Simulation summary

Al3Ca2Rh [No. 194] was studied in linear response in r2SCAN, where its λep (r2SCAN, with any SOC correction) equals 0.36.
Within linear response in r2SCAN, N3OSc3Zr [No. 221] (spin-orbit: if heavy) is found to have a λep (r2SCAN, with any SOC correction) of 0.38.